Simulation summary

At the r²SCAN level, W3O7(PO4) (#19) shows an E_above_hull of 0.0 meV atom⁻¹, a cohesive energy per atom of 6.25 eV per atom, a N(EF) of 0.14 per eV per atom, a γ_band of 5.1 mJ/(mol K²), a crystallographic density Dx of 6.07 g/cm^3 and an energy of formation including the spin-orbit interaction of -2.335 eV per atom.
At the r²SCAN level, TbPt2Si (#62) (remark: 4f levels left out) shows an E_above_hull of 0.0 meV atom⁻¹, a N(EF) of 0.36 per eV per atom, a γ_band of 3.40 mJ/(mol K²), a crystallographic density Dx of 13.69 g/cm^3 and an energy of formation including the spin-orbit interaction of -1.224 eV per atom.
At the PBEsol+DMFT level, TiNb2Sn (#131) shows a γel of 20.532 mJ/(mol K²).
According to r²SCAN, Zr6Rh5Pd (Immm) has an E_above_hull of 79 meV atom⁻¹, a cohesive energy per atom of 6.21 eV per atom, a N(EF) of 0.80 per eV per atom, a γ_band of 22.6 mJ/(mol K²) and a crystallographic density Dx of 9.06 g/cm^3.
According to PBEsol+DMFT, Sc3CoAg2 (#123) (+2.25% biaxial (001) strain at constant perpendicular cell length) has a γel of 15.648 mJ/(mol K²).
According to r2SCAN+rVV10, amorphous B47C7N41H5 (at.%, mass density 2.951 g cm⁻³) (remark: a learned potential made the glass) has a vibrational entropy at room temperature of 0.631 k_B per atom and a ZPE of 156 meV atom⁻¹.
According to r²SCAN, Mg4PdPt2Ag (R-3m) has an E_above_hull of 7 meV atom⁻¹, a cohesive energy per atom of 3.85 eV per atom, a N(EF) of 0.31 per eV per atom, a γ_band of 5.84 mJ/(mol K²), a crystallographic density Dx of 9.06 g/cm^3 and an energy of formation including the spin-orbit interaction of -0.673 eV per atom.
According to PBEsol+DMFT, VWO5 (Amm2) (on the lattice of RuWO5) has a γel of 59.206 mJ/(mol K²).